Computed values

With r2SCAN, we obtain for Nb6CrRu (I4/mmm, tetragonal) a number of 4d electrons per niobium atom in filled states of 4.2, a centroid of the occupied Nb 4d PDOS (EF = 0) of -2.04 eV, a number of 3d electrons per chromium atom in filled states of 5.2, a centroid of the occupied Cr 3d PDOS (EF = 0) of -1.36 eV, a number of 4d electrons per ruthenium atom in filled states of 7.2 and a centroid of the occupied Ru 4d PDOS (EF = 0) of -3.05 eV.

With r2SCAN, we obtain for AgPt2Te3 (P-3m1, trigonal) a number of 4d electrons per silver atom in filled states of 9.9, a centroid of the occupied Ag 4d PDOS (EF = 0) of -3.72 eV, a number of 5d electrons per platinum atom in filled states of 9.0, a centroid of the occupied Pt 5d PDOS (EF = 0) of -3.14 eV, a number of 5s electrons per tellurium atom in filled states of 1.9 and a centroid of the occupied Te 5s PDOS (EF = 0) of -11.37 eV.

With r2SCAN, we obtain for Nb5CuSn3 (P6_3/mcm, hexagonal) a number of 5p electrons per tin atom in filled states of 2.8 and a centroid of the occupied Sn 5p PDOS (EF = 0) of -3.44 eV.

With r²SCAN+rVV10, we obtain for SbAs2P (Pm, monoclinic) a number of 5s electrons per antimony atom in filled states of 1.8, a centroid of the occupied Sb 5s PDOS (EF = 0) of -9.28 eV, a number of 5p electrons per antimony atom in filled states of 2.8, a centroid of the occupied Sb 5p PDOS (EF = 0) of -4.09 eV, a number of 4s electrons per arsenic atom in filled states of 1.8 and a centroid of the occupied As 4s PDOS (EF = 0) of -11.23 eV.

Calculations on C13H13ClN4O6 (P-1, triclinic) with r²SCAN+rVV10 yield a number of 2p electrons per nitrogen atom in filled states of 3.2, a DOS-weighted average of E − E_VBM over occupied N 2p states of -5.14 eV, a number of 3p electrons per chlorine atom in filled states of 1.4 and a DOS-weighted average of E − E_VBM over occupied Cl 3p states of -7.82 eV.

Calculations on Mg2Ir2Si3 (C2/m, monoclinic) with r2SCAN yield a number of 5d electrons per iridium atom in filled states of 8.3, a centroid of the occupied Ir 5d PDOS (EF = 0) of -3.77 eV, a number of 3p electrons per silicon atom in filled states of 3.0 and a centroid of the occupied Si 3p PDOS (EF = 0) of -4.60 eV.

With r2SCAN, we obtain for PbCeV2O8 (I-4m2, tetragonal) a number of 6s electrons per lead atom in filled states of 1.8, a DOS-weighted average of E − E_VBM over occupied Pb 6s states of -4.66 eV, a number of 6p electrons per lead atom in filled states of 0.8, a DOS-weighted average of E − E_VBM over occupied Pb 6p states of -4.06 eV, a number of 5d electrons per cerium atom in filled states of 1.3 and a DOS-weighted average of E − E_VBM over occupied Ce 5d states of -3.77 eV.

Calculations on Cs4AgAuP2 (C2/m) with r²SCAN+rVV10 yield a number of 5p electrons per cesium atom in filled states of 5.9, a DOS-weighted average of E − E_VBM over occupied Cs 5p states of -9.98 eV, a number of 4d electrons per silver atom in filled states of 9.8, a DOS-weighted average of E − E_VBM over occupied Ag 4d states of -4.39 eV, a number of 5d electrons per gold atom in filled states of 9.7 and a DOS-weighted average of E − E_VBM over occupied Au 5d states of -4.01 eV.

Calculations on Rb2GdYSe4 (P-3m1) with r²SCAN+rVV10 yield a number of 4p electrons per selenium atom in filled states of 4.9 and a DOS-weighted average of E − E_VBM over occupied Se 4p states of -1.43 eV.

Calculations on Ca2Ni4RhGe3 (P-4m2, tetragonal) with r2SCAN yield a number of 4p electrons per germanium atom in filled states of 3.3 and a centroid of the occupied Ge 4p PDOS (EF = 0) of -3.45 eV.

Calculations on C16H16CuN2O10 (P-1) with r²SCAN+rVV10 yield a number of 2p electrons per carbon atom in filled states of 2.6, a DOS-weighted average of E − E_VBM over occupied C 2p states of -5.59 eV, a number of 2p electrons per oxygen atom in filled states of 4.5 and a DOS-weighted average of E − E_VBM over occupied O 2p states of -4.48 eV.

Calculations on NiSbO2Cl (P21/m) with r²SCAN+U+rVV10 yield a number of 3d electrons per nickel atom in filled states of 8.2, a DOS-weighted average of E − E_VBM over occupied Ni 3d states of -3.66 eV, a number of 5s electrons per antimony atom in filled states of 1.6, a DOS-weighted average of E − E_VBM over occupied Sb 5s states of -6.54 eV, a number of 5p electrons per antimony atom in filled states of 1.5 and a DOS-weighted average of E − E_VBM over occupied Sb 5p states of -4.11 eV.

Calculations on Sn4O(PO4)2 (P2_1/c, monoclinic) with r2SCAN yield a number of 2p electrons per oxygen atom in filled states of 5.0 and a DOS-weighted average of E − E_VBM over occupied O 2p states of -3.93 eV.

Calculations on C44H32O2P2 (C2) with r²SCAN+rVV10 yield a number of 2p electrons per oxygen atom in filled states of 4.4 and a DOS-weighted average of E − E_VBM over occupied O 2p states of -5.05 eV.

Calculations on K2Li3GaO4 (P21/c) with r2SCAN yield a number of 2p electrons per oxygen atom in filled states of 5.3 and a DOS-weighted average of E − E_VBM over occupied O 2p states of -1.16 eV.

With r2SCAN, we obtain for LiAg2AlF6 (Fm-3m, cubic) a number of 4d electrons per silver atom in filled states of 10, a DOS-weighted average of E − E_VBM over occupied Ag 4d states of -0.41 eV, a number of 3p electrons per aluminum atom in filled states of 0.5, a DOS-weighted average of E − E_VBM over occupied Al 3p states of -4.90 eV, a number of 2p electrons per fluorine atom in filled states of 5.7 and a DOS-weighted average of E − E_VBM over occupied F 2p states of -3.67 eV.